CoNi2 [No. 15] by r2SCAN -> mean Bader charge (Co) 0.17 e, mean Bader charge (Ni) -0.09 e
AlTi4Se8 [No. 216] by r2SCAN -> mean Bader charge (Al) 2.21 e, mean Bader charge (Ti) 1.64 e, mean Bader charge (Se) -1.10 e
Ca5Bi6O8Br12 [No. 71] by r2SCAN -> mean Bader charge (Ca) 1.58 e, mean Bader charge (Bi) 1.88 e, mean Bader charge (O) -1.27 e, mean Bader charge (Br) -0.75 e
CsYTeSe [R3m] by r2SCAN+rVV10 -> mean Bader charge (Cs) 0.76 e, mean Bader charge (Y) 1.93 e, mean Bader charge (Te) -1.30 e, mean Bader charge (Se) -1.39 e